MoO2Br2 (molybdenum dioxydibromide) [#9] | HSE06 | computed monolayer bandgap Eg 2.20 eV
NiPSe3 (nickel phosphorus triselenide) [#12] | HSE06 | computed monolayer bandgap Eg 2.59 eV
Tl2SrGeO4 [#31] | HSE06 | computed monolayer bandgap Eg 3.59 eV
NaMnCl4 [C2/c] | HSE06 | computed monolayer bandgap Eg 2.76 eV